Y3Ga3Cr2O12 (Ia-3d) / r2SCAN+U / isochoric heat capacity (50 K) 38 J/(mol K) / isochoric heat capacity (100 K) 132 J/(mol K) / isochoric heat capacity (200 K) 288 J/(mol K) / isochoric heat capacity (298 K) 374 J/(mol K) / isochoric heat capacity (600 K) 460 J/(mol K) / isochoric heat capacity (1000 K) 484 J/(mol K)
4H-niobium diselenide (NbSe2) (P-6m2) / r2SCAN+rVV10 / isochoric heat capacity (50 K) 18.3 J/(mol K) / isochoric heat capacity (100 K) 45.0 J/(mol K) / isochoric heat capacity (200 K) 64.8 J/(mol K) / isochoric heat capacity (298 K) 69.9 J/(mol K) / isochoric heat capacity (600 K) 73.5 J/(mol K) / isochoric heat capacity (1000 K) 74.4 J/(mol K); vs experiment: NbSe2 (P63/mmc): heat capacity 73.52 J/(mol K) (298.15 K)